First-principles data

r2SCAN run on PtSi39 (I-4) finished: calculated density = 2.66 g cm⁻³, E_compound − E_competing phases = 41 meV/atom, E_coh = 4.69 eV atom⁻¹
r2SCAN run on Eu2HBO5 (P1) finished: calculated density = 6.22 g cm⁻³, E_compound − E_competing phases = 95 meV/atom, E_coh = 5.66 eV atom⁻¹
r2SCAN run on TaW3As (P4/nmm), no spin finished: calculated density = 16.30 g cm⁻³, E_coh = 7.09 eV atom⁻¹, total DOS at the Fermi energy = 0.33 per eV per atom
r²SCAN+rVV10 run on K2Fe4O7 (P-31m) finished: calculated density = 4.37 g cm⁻³, E_compound − E_competing phases = -9 meV/atom, E_coh = 4.99 eV atom⁻¹